## PrCd3P3 (P63/mmc)
HSE06 with spin-orbit coupling where it matters, at 300 K results
remark: without spin-orbit coupling
hole density-of-states effective mass (HSE06): 0.73 mₑ

## amorphous La2O3, interstitial Co
HSE06 hybrid DFT results
remark: this method failed its lab check; a learned potential made the glass
standard deviation of the thermodynamic transition level ε(+3/+2) with respect to the VBM, over sites: 0.16 eV
standard deviation of the thermodynamic transition level ε(+2/+1) with respect to the VBM, over sites: 0.32 eV
standard deviation of the thermodynamic transition level ε(+1/0) with respect to the VBM, over sites: 0.15 eV

## Na2GeTeO6 (R-3)
TASK results
reciprocal of the direction-averaged inverse hole effective mass: 2.013 mₑ

## SrPtRuO6 (strontium platinum ruthenium oxide) (P312)
r2SCAN meta-GGA results
magnetic ordering (Curie) temperature: 96 K
TMF: 129 K
ΘCW: 129 K
spin-wave bandwidth: 51 meV

## Pm-3m SrTiO3(100) on P63/mmc SrCuAs(10-10)
r2SCAN+rVV10 with HSE06 band edges results
VBO (SrTiO3 − SrCuAs): -3.40 eV
CBO (SrTiO3 − SrCuAs): -0.59 eV

## Zr4Mo2Ga3C3 (C2/c)
r2SCAN meta-GGA results
zirconium 4d occupation number per atom: 2.9
centre of gravity of the occupied Zr 4d states with respect to the Fermi energy: -3.04 eV
molybdenum 4d occupation number per atom: 5.1
centre of gravity of the occupied Mo 4d states with respect to the Fermi energy: -3.19 eV
gallium 4s occupation number per atom: 1.1
centre of gravity of the occupied Ga 4s states with respect to the Fermi energy: -6.57 eV

## Zr3VF15 (zirconium vanadium fluoride) (R-3c)
r2SCAN+U results
G: 60.4 GPa
Young's modulus E: 153 GPa
Poisson coefficient: 0.26
ρ: 4.44 g/cm3
bulk modulus B: 107 GPa
universal anisotropy factor AU: 2.1

## SbSO (I4/mmm), -1% axial strain in the [110] direction
HSE06 hybrid DFT results
lowest zone-center optical phonon frequency (negative if imaginary): -108.5 cm^-1

## monoclinic CaGe2O5
r2SCAN meta-GGA results
remark: elastically unstable
C46: 47.6 GPa

## Ba4InBi8 intermetallic (Pmm2)
r2SCAN+rVV10 results
DOS at EF with SOC: 0.39 per eV per atom

## Hf2Rh6B (hafnium rhodium boride) (Fm-3m)
r2SCAN meta-GGA results
optical absorption per unit volume of a small spherical particle in water between 400 and 700 nm: 8.4 μm²/μm³
optical absorption per unit volume of a small spherical particle in water between 700 and 1350 nm: 6.0 μm²/μm³

## Ta4Mn5Al intermetallic (P4/mmm)
r2SCAN meta-GGA results
bare conduction-electron plasma energy Ep: 3.26 eV
lowest of the three principal unscreened plasma energies: 1.41 eV
lowest volume plasmon energy Ep: 20.91 eV
solar absorptance at zero transmittance: 43 %
fraction of daylight transmitted by a 10-nm-thick film: 16 %
width of the photon-energy range with hyperbolic dispersion: 0.04 eV

## ErNiGe2 (erbium nickel germanide) (Cmcm)
r2SCAN meta-GGA results
erbium 5d occupation number per atom: 2.2
centre of gravity of the occupied Er 5d states with respect to the Fermi energy: -3.06 eV
nickel 3d occupation number per atom: 8.9
centre of gravity of the occupied Ni 3d states with respect to the Fermi energy: -2.50 eV
germanium 4s occupation number per atom: 1.3
centre of gravity of the occupied Ge 4s states with respect to the Fermi energy: -9.40 eV

## Ag2MnGeTe4 (I-42m), T/K = 300
r2SCAN+rVV10 results
phonon frequency below which 50% of the heat is carried: 23 cm^-1
phonon frequency below which 90% of the heat is carried: 77 cm^-1

## BaTaS3 (barium tantalum sulfide) (P63/mmc)
r2SCAN meta-GGA results
barium 5p occupation number per atom: 6.0
centre of gravity of the occupied Ba 5p states with respect to the Fermi energy: -14.43 eV
tantalum 5d occupation number per atom: 3.7
sulfur 3p occupation number per atom: 4.8
centre of gravity of the occupied S 3p states with respect to the Fermi energy: -4.15 eV

## MgCd7O8 (magnesium cadmium oxide) (P3m1)
HSE06 hybrid DFT results
calculated E_gap: 1.5 eV

## Mn2NiGaN (P4/mmm)
HSE06 hybrid DFT results
largest atomic spin magnetic moment: 3.452 μB

## CaHOAt (C2/m)
TM results
reciprocal of the direction-averaged inverse hole effective mass: 0.737 mₑ

## strontium orthostannate (Sr2SnO4) (Cmce), Sn_Sr
r2SCAN with HSE06 band edges results
remark: further charges may be stable
ε(2+/0) − Ev: 2.41 eV
Ec − ε(2+/0): 2.19 eV

## Na2BaSi2O6 (P21)
HSE06 hybrid DFT results
calculated smallest direct band-gap energy Eg,dir: 6.07 eV
calculated electronic band gap Eg with SOC included: 6.07 eV

## SnSi3S8 (C2)
r2SCAN meta-GGA results
remark: doubtful
reciprocal of the direction-averaged inverse hole effective mass: 0.988 mₑ

## zircon-type hafnium silicate, P_Si
HSE06 hybrid DFT results
ε(+/-) − Ev: 5.72 eV
Ec − ε(+/-): 1.52 eV

## Mn2NbS6 (C2/m), (20-1) surface
r2SCAN+rVV10 results
E_surf: 0.2 J/m2

## LiBaBi (P4/nmm), (100) surface, 12.4 Å film
WC results
surface EA: 1.6 eV